* BaB2Se6(001) covered by ZrC(100): r²SCAN+rVV10 (remark: this method failed a lab check: work of separation) interfacial work of separation 0.53 J m⁻²
* AlGaN2(10-10)–ScRh3 interface: DFT-r2SCAN specific interfacial energy 0.68 J m⁻²
* Zr6GaTe2 in P-62m: DFT-r2SCAN bulk modulus 117 GPa
* Sc3Hf2Co2 in C2/m: DFT-r2SCAN unsigned on-site spin magnetic moment (Co, w/ SOC) 0.75 Bohr magnetons
* K2HfBr2Cl4 in C2/m: r²SCAN+rVV10 energy spacing of the two uppermost valence bands 0.00 eV
* CaMgPH in R-3m: DFT-HSE06 calculated smallest direct gap 3.141 eV
* Ga2AsP(100) [zincblende (110)] contacted by Ni3Se2(10-11): r²SCAN+rVV10 with HSE06 band edges (remark: this method failed a lab check: a barrier's change between two metals on one substrate) φBn 1.21 eV, φBp 0.55 eV
* inverse Heusler Fe2CoSi in F-43m, +0.75% biaxial strain in the (001) plane: PBEsol+DMFT calculated energy band gap 0.00 eV
* BaAg2GeS4 in I-42m: DFT-r2SCAN ρ 4.85 g/cm^3, formation energy ΔEcp relative to the most competing phases -33 meV per atom, atomisation energy per atom 3.87 eV/atom [observed: density = 4.93 g/cm³ (tetragonal, calculated from X-ray cell)]
* C14H14MnN2O5S2 in C2/c: r²SCAN+rVV10 stiffness coefficient c44 6.7 GPa, stiffness coefficient c55 14.5 GPa, stiffness coefficient c66 4.7 GPa, stiffness coefficient c15 12.9 GPa, stiffness coefficient c25 -2.2 GPa, stiffness coefficient c35 2.1 GPa
* CdHgZn2Te4 in I-4: PET-OMAD-S (machine-learned potential) bulk modulus 44 GPa
* Sb3AsTe6 in P21/m, (001) surface, top layer Te, then Sb, Te and Sb, from the bulk band edges: DFT-HSE06 surface ionization potential (IP) 4.76 eV